{"compound": "Mg2SbN3", "space_group": "C2/m", "system": "temperature: 600, bands: hse06, carriers: holes, doping: 19", "method": "AMSET without the carriers' screening of phonons (r2SCAN's bands fitted to HSE06's, with spin-orbit coupling)", "Seebeck coefficient calculated with AMSET at 600 K and a hole concentration of 10¹⁹ cm⁻³ [μV/K]": 547, "peak thermoelectric power factor (PF) for holes calculated with AMSET at 600 K [μW/(cm K²)]": 21.4, "AMSET best-axis power factor S²σ at optimal hole doping at 600 K [μW/(cm K²)]": 22.8, "p-type power factor anisotropy at 600 K (AMSET, best-axis peak over worst-axis value at the same doping)": 1.1, "peak p-type ZT at 600 K with an assumed lattice thermal conductivity": 0.94}
{"compound": "Cu2BaSiTe4", "space_group": "Cc", "system": "temperature: 600, bands: hse06, carriers: holes, doping: 19", "method": "AMSET without the carriers' screening of phonons (r2SCAN's bands fitted to HSE06's, with spin-orbit coupling)", "Seebeck coefficient calculated with AMSET at 600 K and a hole concentration of 10¹⁹ cm⁻³ [μV/K]": 346, "peak thermoelectric power factor (PF) for holes calculated with AMSET at 600 K [μW/(cm K²)]": 9.4, "AMSET best-axis power factor S²σ at optimal hole doping at 600 K [μW/(cm K²)]": 12.5, "p-type power factor anisotropy at 600 K (AMSET, best-axis peak over worst-axis value at the same doping)": 2.0, "peak p-type ZT at 600 K with an assumed lattice thermal conductivity": 0.38}